Simulation summary

Compound, Symmetry, Functional, Energy above hull (E_hull) [meV atom⁻¹], Cohesive energy per atom [eV per atom], N(EF) [per eV per atom], Band value of the electronic specific heat coefficient [mJ/(mol K²)], Mass per unit volume [g cm⁻³], Formation energy E_f calculated with spin–orbit coupling (SOC) [eV per atom]
Hf4Ga3, P6/mmm, r2SCAN, 57, 5.35, 0.28, 4.55, 11.87, -0.494